DFT results

monoclinic La2ErO3(BO3) in C2/m, No. 12; GGA-PBE; unit cell volume: 605.2 Å³; number of atoms in the cell: 40
trigonal intermetallic Li2Mg6Pd in P-3m1, No. 164; r²SCAN; unit-cell volume: 173.4 Å³; number of formula units Z: 1; volume per atom: 19.27 Å³
NiPdSi in P4/nmm; MS-B86bl; volume of the conventional unit cell (6 atoms): 82.15 Å³
Ti8C2SeS in C222; PET-MAD-S 1.6 (machine-learned potential); volume of the unit cell: 378.9 Å³; number of formula units Z: 2